Au2In6Pd (Immm, no. 71) | r2SCAN | states at Fermi level with spin-orbit coupling: 0.31 per eV per atom